First-principles data

Y3Fe4Ge4 in C2/m | r2SCAN | net moment per formula unit 0.00 μB
Nb4 Ti4 Tl3 W4 in I4/mmm, #139 | r2SCAN | net moment per formula unit 0.00 μB
Cu1 Mo1 O7 W1 in C2, #5 | r2SCAN | net moment per formula unit 0.00 μB
Al1 Be2 N4 V1 in Pc, #7 | r2SCAN | net moment per formula unit 0.00 μB
Nb8Si11As5 in P4mm | r2SCAN | net moment per formula unit 0.00 μB
B3 Hf1 W2 in Pnma, #62 | r2SCAN | net moment per formula unit 0.00 μB
Rb2NaBiCl6 in Fm-3m | HSEsol | net moment per formula unit 0.00 μB
Al3 Co2 Mn1 in P4/mmm, #123 | HSE12s (remark: other calculations of this phase find no net moment) | net moment per formula unit 6.05 μB
Rb2NaYbF6 in R-3 | r2SCAN | net moment per formula unit 0.00 μB
Ag3 F14 K4 Sn1 in R$\bar{3}$m, #166 | r2SCAN | net moment per formula unit 0.00 μB
Fe2 Nb1 O9 Sr3 in P$\bar{3}$m1, #164 | optB86b-vdW | net moment per formula unit 6.37 μB
Hf2 N2 Te1 in P$\bar{3}$m1, #164 | r2SCAN | net moment per formula unit 0.00 μB
BaZrS$_{3}$ (barium zirconium trisulfide) in Pm$\bar{3}$m, #221 | r²SCAN+rVV10 | net moment per formula unit 0.00 μB
Ga1 In1 Sc6 in Pm$\bar{3}$, #200 | r2SCAN | net moment per formula unit 0.00 μB
CaBrCl (calcium bromide chloride) in Cmmm, #65 | PBE | net moment per formula unit 0.00 μB
RbH$_{2}$PO$_{4}$ (rubidium dihydrogen orthophosphate) in P2/m, #10 | r2SCAN | net moment per formula unit 0.00 μB